tetragonal europium(III) oxybromide [P4/nmm, No. 129] / PBE / volume of the conventional unit cell (6 atoms) 142.7 Å³